* NaPbSb (space group No. 186), temperature: 300: self-consistent phonons (a learned potential corrected by r²SCAN+rVV10, on DFT's structure as the potential relaxed it when warm) minimum T with no imaginary phonon modes (SCPH + r²SCAN-corrected MLIP) 0.0 K
* Sc₂BSi₂ (space group No. 139): DFT-PBEsol computed Eg 0.00 eV
* PtSTe, 2D slab: GLLB-SC conduction-band effective mass 0.96 m_0
* Ga₄SnSiO₁₀ (space group No. 38): HSE06@PBE computed Eg 4.00 eV
* Ni₂O₃(ClO₄) (space group No. 147): DFT-r2SCAN (remark: the magnetic order is undecided) maximum magnetic moment on an individual atom 1.69 Bohr magnetons, Js 0.09 T, FM stabilisation energy against the most favourable competing order 0.0 meV per magnetic atom
* GaAs, -3% biaxial strain parallel to (001), zero out-of-plane strain: DFT-PBEsol mean NN distance 2.403 Å, shortest Ga nearest-neighbour distance 2.403 Å, longest Ga bond length in the first coordination shell 2.403 Å
* RhNbO4 (space group I-4m2): vdW-DF-cx mass per unit volume 5.81 g/cc, N(EF) 0.083 per eV per atom
* BC₄N (space group No. 156): r²SCANh computed Eg^dir 5.31 eV, energy relative to the most stable decomposition products 197 meV atom⁻¹